DFT results

r2SCAN run on InGa₃O₆ (#8) finished: Pugh's ratio B/G = 1.79, longitudinal elastic wave velocity (vl) = 5.39 km/s, transverse acoustic velocity = 3.05 km/s, average sound speed v_avg = 3.40 km/s, θD = 446 K, lower limit of lattice thermal conductivity = 1.2 W/(m K)
r2SCAN run on Ba2SrZn2 (Cmmm) (remark: metallic, and in good metals electrons carry most of the heat) finished: Pugh's ratio B/G = 1.93, longitudinal elastic wave velocity (vl) = 2.27 km/s, transverse acoustic velocity = 1.25 km/s, average sound speed v_avg = 1.40 km/s, θD = 120 K, lower limit of lattice thermal conductivity = 0.22 W/(m K)
r2SCAN run on Sc₂Ni₃Ge (#194) (remark: metallic, and in good metals electrons carry most of the heat) finished: Pugh's ratio B/G = 1.93, longitudinal elastic wave velocity (vl) = 6.14 km/s, transverse acoustic velocity = 3.40 km/s, average sound speed v_avg = 3.79 km/s, θD = 468 K, lower limit of lattice thermal conductivity = 1.2 W/(m K)
r2SCAN run on CaLaAu₂Zn₂ (#164) (remark: metallic, and in good metals electrons carry most of the heat) finished: Pugh's ratio B/G = 3.82, longitudinal elastic wave velocity (vl) = 3.12 km/s, transverse acoustic velocity = 1.37 km/s, average sound speed v_avg = 1.55 km/s, θD = 163 K, lower limit of lattice thermal conductivity = 0.41 W/(m K)
r2SCAN+rVV10 run on AgRh₂F₁₂ (#2) finished: Pugh's ratio B/G = 2.24, longitudinal elastic wave velocity (vl) = 2.90 km/s, transverse acoustic velocity = 1.53 km/s, average sound speed v_avg = 1.72 km/s, θD = 217 K, lower limit of lattice thermal conductivity = 0.60 W/(m K)
r2SCAN run on Ag₈Ga (#139) (remark: metallic, and in good metals electrons carry most of the heat) finished: Pugh's ratio B/G = 3.81, longitudinal elastic wave velocity (vl) = 3.70 km/s, transverse acoustic velocity = 1.63 km/s, average sound speed v_avg = 1.84 km/s, θD = 213 K, lower limit of lattice thermal conductivity = 0.58 W/(m K)
r2SCAN run on ZrAgZn₂ (#123) (remark: metallic, and in good metals electrons carry most of the heat) finished: Pugh's ratio B/G = 3.06, longitudinal elastic wave velocity (vl) = 4.37 km/s, transverse acoustic velocity = 2.09 km/s, average sound speed v_avg = 2.35 km/s, θD = 272 K, lower limit of lattice thermal conductivity = 0.72 W/(m K)
r2SCAN run on Sr4Mg6F19 (I23) (remark: metallic, and in good metals electrons carry most of the heat) finished: Pugh's ratio B/G = 1.68, longitudinal elastic wave velocity (vl) = 5.01 km/s, transverse acoustic velocity = 2.89 km/s, average sound speed v_avg = 3.20 km/s, θD = 404 K, lower limit of lattice thermal conductivity = 1.1 W/(m K)
r2SCAN run on Sr2Ir4GaSn3 (P-4m2) (remark: metallic, and in good metals electrons carry most of the heat) finished: Pugh's ratio B/G = 3.14, longitudinal elastic wave velocity (vl) = 3.97 km/s, transverse acoustic velocity = 1.88 km/s, average sound speed v_avg = 2.11 km/s, θD = 226 K, lower limit of lattice thermal conductivity = 0.56 W/(m K)
r2SCAN run on NbFe₄Ru (#216) (remark: metallic, and in good metals electrons carry most of the heat) finished: Pugh's ratio B/G = 1.98, longitudinal elastic wave velocity (vl) = 6.00 km/s, transverse acoustic velocity = 3.30 km/s, average sound speed v_avg = 3.67 km/s, θD = 463 K, lower limit of lattice thermal conductivity = 1.3 W/(m K)
r2SCAN run on La₂Ge₃Si (#44) (remark: metallic, and in good metals electrons carry most of the heat) finished: Pugh's ratio B/G = 3.76, longitudinal elastic wave velocity (vl) = 3.95 km/s, transverse acoustic velocity = 1.75 km/s, average sound speed v_avg = 1.97 km/s, θD = 205 K, lower limit of lattice thermal conductivity = 0.50 W/(m K)
r2SCAN run on AuCu3-type USn₃ (remark: metallic, and in good metals electrons carry most of the heat) finished: Pugh's ratio B/G = 2.15, longitudinal elastic wave velocity (vl) = 3.29 km/s, transverse acoustic velocity = 1.77 km/s, average sound speed v_avg = 1.97 km/s, θD = 200 K, lower limit of lattice thermal conductivity = 0.44 W/(m K); vs measured: Debye temperature 196 K (Cu3Au type, calorimetric, specific heat)